First-principles data

FrUZrTe5 (Pmma)
functional: r2SCAN+rVV10
unit cell volume: 568.2 Å³
number of atoms in the cell: 16
volume per atom: 35.51 Å³

MgZn3O4 (Cm)
functional: SevenNet-l3i5 (machine-learned potential)
unit-cell volume (16 atoms): 197.9 Å³